DFT results

Compound	Space group	Theory	Result
Ba2CdZnO2S2	P3m1	PBEsol	unit cell volume (8 atoms) 175.9 Å³
zinc-blende GaAs	F-43m	PET-MAD-S 1.6+D3(BJ) (machine-learned potential)	volume of the conventional unit cell 179.6 Å³; number of formula units Z 4
NbMoGaC	P-3m1	r2SCAN	unit cell volume 110.6 Å³; number of atoms in the cell 8; volume per atom 13.83 Å³
BiSbS3	Pnma	r²SCAN+rVV10	conventional cell volume (Z = 4) 495.8 Å³
Na2TiTeO6	R3	SCAN+rVV10	volume of the conventional unit cell (hexagonal axes) 364.1 Å³; number of atoms in the cell 30
Y6NiGe2	P-62m	PBEsol	unit cell volume 215.7 Å³; number of atoms in the cell 9
NaV3O7	Pnma	r2SCAN	cell volume V 547.4 Å³; number of formula units Z 4
Tl2H2I3Br	Fmm2	r2SCAN	volume of the unit cell (32 atoms) 1048 Å³
beryllium	P63/mmc	PBEsol	unit cell volume (2 atoms) 15.72 Å³
Sn4Ga2S	C2/m	PBEsol	volume of the unit cell (Z = 2) 324.4 Å³
Cs24Cr7MoO28	P1	HSE06	conventional cell volume (60 atoms) 1448 Å³
pyrite-type MgTe2	Pa-3	r2SCAN	volume of the unit cell 355.6 Å³; number of atoms in the cell 12